Simulation summary

Calculations on SnSbAs2 [Cm] with r2SCAN+rVV10 yield a unit cell volume (Z = 2) of 197.2 Å³.
With MACE-MPA-0 (machine-learned potential), we obtain for NiPd2RuSi8 [No. 8] a unit cell volume of 366.1 Å³ and a number of formula units Z of 2.
Calculations on Mo3Hf3CN5 [No. 10] with DFT-PBEsol yield a unit-cell volume of 129.2 Å³ and a number of formula units Z of 1.
With DFT-r2SCAN, we obtain for EuHf17C9N35F [No. 156] a volume of the conventional unit cell (63 atoms) of 782.5 Å³ and a volume per atom of 12.42 Å³.
Calculations on GaAlSb2 [Cm] with DFT-PBE yield a conventional cell volume of 191.2 Å³, a number of formula units Z of 2 and a volume per atom of 23.90 Å³.
With DFT-PBEsol, we obtain for Bi3Ba6IBr2 [No. 12] a unit-cell volume of 1020 Å³ and a number of formula units Z of 2.
Calculations on NbVSiGe [No. 25] with DFT-PBEsol yield a volume of the conventional unit cell of 59.46 Å³ and a number of atoms in the cell of 4.
With DFT-r2SCAN, we obtain for Ag2GaBO4 [P21/c] a unit cell volume (Z = 4) of 361.3 Å³.
With DFT-PBEsol, we obtain for Cu2Pt [No. 164] a volume of the unit cell (Z = 2) of 77.06 Å³ and a volume per atom of 12.84 Å³.
Calculations on rock salt yttrium monoselenide [No. 225] with DFT (LDA) yield a cell volume (Z = 4) of 181.3 Å³ and a volume per atom of 22.67 Å³.
With DFT-PBEsol, we obtain for cubic germanium monotelluride a cell volume of 205.9 Å³, a number of formula units Z of 4 and a volume per atom of 25.73 Å³.
With r2SCAN+U, we obtain for Nb4Ta4Mn4MgO24 [No. 1] a cell volume (Z = 1) of 439.2 Å³.